Calculated properties

formula, space group, method, "unit-cell volume (hexagonal axes, 66 atoms) [Å³]"
rhombohedral rubidium barium bismuth oxide RbBa3BiO6, R-3c, r2SCAN meta-GGA, 1225